Simulation summary

According to HSE06 with spin–orbit coupling, CdTe/Hg0.0625Mg0.9375Te on CdTe(001) has an electron barrier from the first layer into the second of 0.862 eV, a hole barrier from the first layer into the second of 0.553 eV, a calculated first layer's gap of 1.266 eV and a calculated second layer's gap of 2.682 eV.

At the a dielectric-dependent hybrid with spin–orbit coupling level, the NaTaxNb1−xO3 (x = 0.25)/SrZrxTi1−xO3 (x = 0.25) interface on a (001) NaTa0.25Nb0.75O3 substrate (remark: this method failed a lab check: barrier for electrons) shows an electron barrier from the first layer into the second of 0.338 eV.